First-principles data

Task: estimate the GGA-PBEsol result for Eu4Sb2O (I4/mmm) (+2.4% (001) biaxial strain).
Answer: magnetization M 4.00 μ_B/atom

Task: estimate the r2SCAN+U result for CoInTeO6 (P312).
Answer: average LO phonon energy 59 meV